CdAlS2F in P4/mmm / LDA / cell volume: 78.47 Å³ / number of formula units Z: 1